We ran DFT-r2SCAN on MgPt2SnSr [I-4m2, #119] (remark: metallic, and in good metals electrons carry most of the heat) and found that its electron thermal conductivity ke at 300 K (WF law) is 51 W/m-K, its bulk modulus divided by modulus of rigidity is 3.36, its longitudinal sound velocity vL is 3.70 km s⁻¹, its sound velocity vT (shear mode) is 1.71 km s⁻¹, its average acoustic velocity is 1.93 km s⁻¹, its θ_Debye is 204 K and its glass limit of κ_lat is 0.50 W/m-K.